Calculated properties

InLiSn (F-43m); OFR2; cell volume V (Z = 4) 266.7 Å³
ordered Cd₀.₇₅Zn₀.₂₅ (R-3m); r2SCAN meta-GGA; cell volume V (hexagonal axes, 12 atoms) 244.8 Å³